Calculated properties

crystal & space group & theory & long-wavelength refractive index & electronic dielectric constant & refractive index at 589 nm & optical anisotropy Δn in the long-wavelength limit & birefringence (λ = 589 nm) & Abbe value & experiment \\
\hline
KMgH9C2O10 & P-1 & r2SCAN shifted to the HSE06 gap & 1.52 & 2.30 & 1.53 & 0.138 & 0.144 & 77 & refractive index 1.51 (triclinic, at 589 nm, middle principal value) \\